DFT results

Formula  Symmetry  Method  Remark  Result
ordered Cd₀.₈₇₅Hg₀.₁₂₅Se  No. 8  PBEsol  -  unit cell volume (32 atoms) 907.3 Å³
GaAu₂Sb  No. 166  BEEF-vdW  -  unit cell volume (hexagonal axes, Z = 3) 267.8 Å³
CsKCoH₃  No. 156  r²SCAN  -  unit cell volume 2056 Å³; number of atoms in the cell 78
Ag2ZnSiTe4  I-42m  r²SCAN  -  unit cell volume (16 atoms) 479.2 Å³
Sn₂As₂STe₄  No. 164  r2SCAN+rVV10  -  unit cell volume 252.0 Å³; number of formula units Z 1; volume per atom 28.00 Å³
Lu₂Se₃  No. 164  SevenNet-l3i5+D3(BJ) (machine-learned potential)  -  unit cell volume (Z = 1) 131.3 Å³; volume per atom 26.27 Å³
Ti₂Ru₃PtAl₂  No. 119  r2SCAN+SOC  -  unit cell volume (16 atoms) 223.7 Å³; volume per atom 13.98 Å³
Ni₆CuCo  No. 123  MACE-MPA-0 (machine-learned potential)  -  unit cell volume (8 atoms) 88.36 Å³
Sn₇Ge₃Si₂  No. 156  GFN1-xTB (tight binding)  -  unit cell volume (12 atoms) 349.7 Å³
La₂Mn₂I  No. 187  LDA  -  unit cell volume (Z = 1) 119.4 Å³; volume per atom 23.87 Å³
VMo  No. 65  PET-OMAD-S (machine-learned potential)  -  unit cell volume (Z = 2) 56.44 Å³; volume per atom 14.11 Å³
C3Ge2Si  Imm2  r²SCAN  -  unit cell volume (Z = 2) 141.4 Å³
Ge₃S₅  No. 63  r2SCAN+rVV10  -  unit cell volume (32 atoms) 805.4 Å³
ScRhNi₂  No. 123  PET-OMat-S (machine-learned potential)  -  unit cell volume (Z = 1) 54.21 Å³
K₃Nd(PO₄)₂  No. 11  r²SCAN  -  unit cell volume (28 atoms) 401.2 Å³
GaIn₄AsP₄  No. 160  PET-OMat-S (machine-learned potential)  -  unit cell volume (hexagonal axes, 30 atoms) 777.9 Å³
InGaAsSb  Cm  vdW-DF-C09  -  unit cell volume 464.0 Å³; number of formula units Z 4
NbW  No. 123  r²SCAN  -  unit cell volume (8 atoms) 134.4 Å³
Nb₅B₈F₂  No. 166  r²SCAN  -  unit cell volume (hexagonal axes) 485.1 Å³; number of formula units Z 3
Al3B3N5Sb  Amm2  PBE  -  unit cell volume 333.1 Å³; number of atoms in the cell 24
Mo₂₄AuSi₇  No. 204  r²SCAN  -  unit cell volume 942.7 Å³; number of formula units Z 2; volume per atom 14.73 Å³
Hf₃PbO₈  No. 121  r²SCAN  -  unit cell volume (Z = 2) 277.3 Å³
CaLiP  No. 194  PET-OMat-S (machine-learned potential)  -  unit cell volume 115.9 Å³; number of formula units Z 2
AlAu₃O₆  No. 2  PBEsol  doubtful: it relaxed to a cell whose proportions differ from the given one's by over 8%  unit cell volume (10 atoms) 121.5 Å³
CaRuGe₃  No. 223  r²SCAN  -  unit cell volume 731.6 Å³; number of formula units Z 8
chalcopyrite AgAlSe2  I-42d  r2SCAN+rVV10  -  unit cell volume 388.3 Å³; number of atoms in the cell 16
YZr₄O₉  No. 1  PBEsol  -  unit cell volume (14 atoms) 168.2 Å³
CaTlSeCl  No. 160  LDA  -  unit cell volume (hexagonal axes) 331.2 Å³; number of formula units Z 3; volume per atom 27.60 Å³
YTaN₂O  No. 42  r²SCAN  -  unit cell volume (40 atoms) 494.5 Å³
MgCuNiIn  No. 216  r2SCAN-L  -  unit cell volume (16 atoms) 241.9 Å³
double perovskite Cs₂KBiF₆  -  r²SCAN  -  unit cell volume 882.0 Å³; number of atoms in the cell 40; volume per atom 22.05 Å³
Mn₆InGaC₂  No. 123  PBE  -  unit cell volume 116.7 Å³; number of formula units Z 1